Calculated properties

Crystal	Space group	Method	Result
CoGd₄I₅	P1̄	r2SCAN+rVV10	cell volume (10 atoms) 337.0 Å³
MoSSe	P3̄m1	PBE+D3(BJ)	cell volume 110.9 Å³; number of atoms in the cell 6
ZnCuGeO₄	Imma	DFT-HSE06	volume of the conventional unit cell (Z = 4) 290.1 Å³; volume per atom 10.36 Å³
HgBe₂SSe₂	Cmc2₁	DFT-r2SCAN	unit-cell volume (24 atoms) 467.0 Å³; volume per atom 19.46 Å³
AlB2-type ZrB2	P6/mmm	DFT-PBE	conventional cell volume (3 atoms) 30.84 Å³
LaAu2GaAl	P4/nmm	DFT-r2SCAN	unit cell volume 208.2 Å³; number of atoms in the cell 10
SnSi₂Ge₃	Imm2	GFN1-xTB (tight binding)	cell volume 293.2 Å³; number of formula units Z 2
NaNbO3	R32	DFT-r2SCAN	conventional cell volume (hexagonal axes) 378.6 Å³; number of atoms in the cell 30; volume per atom 12.62 Å³
C₄H₁₂Br₄PtS₂	P2₁/c	r2SCAN+rVV10	unit-cell volume (Z = 2) 621.9 Å³
SmYBr3	C2/m	r2SCAN+rVV10	cell volume 604.8 Å³; number of formula units Z 4; volume per atom 30.24 Å³
ullmannite-type IrSbSe	P213	DFT-HSE06	cell volume (12 atoms) 237.1 Å³
Zr₂InCsO₆	P4/mmm	DFT-PBE	unit cell volume 146.4 Å³; number of formula units Z 1; volume per atom 14.64 Å³
CuAs2Te2	R-3m	rev-vdW-DF2	unit cell volume (hexagonal axes) 360.2 Å³; number of formula units Z 3
Au₃PdHf₂	P4mm	MACE-MPA-0 (machine-learned potential)	unit-cell volume 109.5 Å³; number of formula units Z 1; volume per atom 18.25 Å³
Al₃InN₄	P3m1	PET-OMAD-S (machine-learned potential)	cell volume 93.28 Å³; number of formula units Z 1; volume per atom 11.66 Å³
Sn₆Ir₄Mg	I4̄2m	DFT-r2SCAN	unit cell volume 464.4 Å³; number of atoms in the cell 22
BiLi₃S₄	I4̄2m	rev-vdW-DF2	unit cell volume 362.1 Å³; number of atoms in the cell 16; volume per atom 22.63 Å³
Au2AgSn2	P-3m1	optB88-vdW	volume of the conventional unit cell (5 atoms) 119.7 Å³
Pd₃Si	Pnma	BLYP	unit cell volume 252.8 Å³; number of atoms in the cell 16
AuPtMg₂Ba	I4mm	DFT-r2SCAN	unit cell volume 239.0 Å³; number of atoms in the cell 10
H₈N₂IBr	P4mm	SCAN+rVV10	cell volume V (12 atoms) 144.4 Å³; volume per atom 12.04 Å³
Po4S5O3	P-43m	DFT (LDA)	unit cell volume (12 atoms) 243.5 Å³
half-Heusler BiNiMg	F4̄3m	DFT-r2SCAN	unit cell volume 238.1 Å³; number of atoms in the cell 12; volume per atom 19.85 Å³
Hf₃Lu₂O₉	Cm	DFT-r2SCAN	unit cell volume 340.5 Å³; number of formula units Z 2